Calculated properties

At the r2SCAN+rVV10 level, C10H10O6 [P-1] shows an energy above hull of 214 meV/atom, a cohesive energy of 5.00 eV/atom and a density of 1.67 g/cm³.
At the DFT-r2SCAN level, trigonal potassium hexafluorogermanate shows an energy above hull of 0.0 meV/atom, a cohesive energy of 4.21 eV/atom and a density of 3.50 g/cm³. When it is measured, the density is 3.32 g/cm³.
According to r2SCAN+U, Ce₂(SeO₃)₃ [No. 62] has an energy above hull of 0.0 meV/atom and a density of 5.20 g/cm³.
At the DFT-r2SCAN level, Pb3Al2F12 [P21/c] shows an energy above hull of 0.0 meV/atom, a cohesive energy of 4.74 eV/atom, a density of 6.59 g/cm³ and a formation energy with spin-orbit coupling of -3.132 eV/atom.
At the r2SCAN+U level, Ba₂Mn(OH)₆ [No. 14] shows an energy above hull of 0.0 meV/atom and a density of 4.35 g/cm³.
At the r2SCAN+rVV10 level, C₈H₁₂N₂O₅ [No. 2] shows an energy above hull of 188 meV/atom, a cohesive energy of 4.67 eV/atom and a density of 1.55 g/cm³.
At the DFT-r2SCAN level, ZrTi₂Pd₄Sb₄ (zirconium titanium palladium antimonide) [No. 121] shows an energy above hull of 9 meV/atom, a cohesive energy of 4.49 eV/atom, a density of 7.63 g/cm³ and a formation energy with spin-orbit coupling of -0.702 eV/atom.
According to DFT-r2SCAN, LaPtF₇ (lanthanum platinum fluoride) [No. 14] has an energy above hull of 0.0 meV/atom, a cohesive energy of 4.61 eV/atom, a density of 5.46 g/cm³ and a formation energy with spin-orbit coupling of -2.877 eV/atom.
According to DFT-r2SCAN, BaAg2CrS4 [I-42m] has an energy above hull of 76 meV/atom, a cohesive energy of 3.83 eV/atom and a density of 4.74 g/cm³.
According to DFT-r2SCAN, cesium lithium tungstate [No. 9] has an energy above hull of 0.0 meV/atom, a cohesive energy of 5.51 eV/atom, a density of 4.48 g/cm³ and a formation energy with spin-orbit coupling of -2.418 eV/atom.
At the DFT-r2SCAN level, Tl2Cr2SnS6 [P-31m] shows an energy above hull of 1 meV/atom, a cohesive energy of 3.70 eV/atom, a density of 5.28 g/cm³ and a formation energy with spin-orbit coupling of -0.748 eV/atom.
According to DFT-r2SCAN, SrAg₂GeS₄ [No. 23] has an energy above hull of 0.0 meV/atom, a cohesive energy of 3.79 eV/atom and a density of 4.63 g/cm³. Measurements on SrAg2GeS4 (tetragonal, I-42m) find a density of 4.688 g/cm³ (calculated from X-ray cell).
According to r2SCAN+rVV10, C₁₃H₁₁CdCl₂NO₅ [No. 4] has an energy above hull of 168 meV/atom, a cohesive energy of 5.00 eV/atom and a density of 2.11 g/cm³.
At the r2SCAN+U level, SrLaFeTiO6 [F-43m] shows an energy above hull of 43 meV/atom and a density of 5.87 g/cm³.
At the DFT-r2SCAN level, BaTcH₉ (barium technetium hydride) [No. 194] shows an energy above hull of 0.0 meV/atom, a cohesive energy of 2.96 eV/atom and a density of 3.58 g/cm³.
At the r2SCAN+rVV10 level, MgHgSe₂ (magnesium mercury selenide) [No. 31] shows an energy above hull of 35 meV/atom, a cohesive energy of 2.82 eV/atom, a density of 5.79 g/cm³ and a formation energy with spin-orbit coupling of -0.834 eV/atom.
At the r2SCAN+U+rVV10 level, chromium pentafluoride [No. 57] shows an energy above hull of 0.0 meV/atom and a density of 3.16 g/cm³.
According to r2SCAN+rVV10, Ba₂MnTe₃ (barium manganese telluride) [No. 62] has an energy above hull of 0.0 meV/atom, a cohesive energy of 4.19 eV/atom, a density of 5.43 g/cm³ and a formation energy with spin-orbit coupling of -1.610 eV/atom.
According to DFT-r2SCAN, Sr₂Ca(BO₃)₂ [No. 166] has an energy above hull of 30 meV/atom, a cohesive energy of 6.27 eV/atom and a density of 3.91 g/cm³.
At the r2SCAN+rVV10 level, C₁₂H₂₁NO [No. 4] shows an energy above hull of 119 meV/atom, a cohesive energy of 4.43 eV/atom and a density of 1.22 g/cm³.
According to r2SCAN+U, Yb₃Fe₅O₁₂ (ytterbium iron oxide) [No. 230] has an energy above hull of 0.0 meV/atom, a density of 7.08 g/cm³ and a formation energy with spin-orbit coupling of -2.429 eV/atom. In the lab, it shows a density of 7.06 g/cm³ (garnet, X-ray density).
At the r2SCAN+rVV10 level, C14H15N3 [P-1] shows an energy above hull of 217 meV/atom, a cohesive energy of 4.90 eV/atom and a density of 1.30 g/cm³.
At the r2SCAN+rVV10 level, SrHgI2 [R-3m] shows an energy above hull of 122 meV/atom, a cohesive energy of 2.73 eV/atom, a density of 5.02 g/cm³ and a formation energy with spin-orbit coupling of -1.300 eV/atom.
At the r2SCAN+U level, Mg₂CrWO₆ (magnesium chromium tungsten oxide) [No. 14] shows an energy above hull of 104 meV/atom and a density of 6.26 g/cm³.